{"formula": "Sc3GaO", "sg": "#221", "xc": "GGA-PBEsol", "volume of the unit cell (Z = 1) [Å³]": 79.59, "volume per atom [Å³]": 15.92}
{"formula": "thortveitite-type Sc2Si2O7", "xc": "PET-OMat-S (machine-learned potential)", "volume of the unit cell (22 atoms) [Å³]": 260.3}